Computed values

* Cs2 Nb3 O12 Tc1 (space group Pmn2_1): r²SCAN formation energy -2.49 eV/atom
* Ag2 Ge1 Zn1 (space group F-43m): PBEsol+D3(BJ) (remark: doubtful: it includes the strain energy of another functional's geometry) formation energy 0.15 eV/atom
* F4 In1 Tl1 (space group P4/mmm): r²SCAN formation energy -2.48 eV/atom
* S4 Ta1 Ti1 (space group P-3m1): r²SCAN formation energy -1.34 eV/atom
* 2H delafossite copper indium oxide: HSE06 formation energy -1.22 eV/atom
* Ni1 Y3 (space group Cmcm): r²SCAN formation energy -0.18 eV/atom
* cubic K2Sn2O3: r2SCAN+rVV10 formation energy -1.64 eV/atom
* MnS3 (space group P21/m): PBE formation energy -0.34 eV/atom
* Cl1 O4 Ta1 (space group P2_1): PBEsol formation energy -1.54 eV/atom
* Sr3Pb2Mn5O15 (space group R-3): r2SCAN+U formation energy -2.12 eV/atom
* TiNbCN (space group R3m): PBE (remark: doubtful: it includes the strain energy of another functional's geometry) formation energy -1.09 eV/atom
* Pb2 Pd1 Tl1 (space group P4/mmm): r²SCAN formation energy -0.14 eV/atom
* Ag1 Al1 Hg1 Se3 (space group C222_1): r2SCAN+D4 formation energy -0.56 eV/atom
* Br1 Cd1 I1 (space group Pmc2_1): HSE06+D3 formation energy -0.77 eV/atom
* Al4 Fe1 Re1 (space group Cmmm): r²SCAN formation energy -0.25 eV/atom
* La1 O8 V2 Y1 (space group I-4m2): r²SCAN formation energy -3.27 eV/atom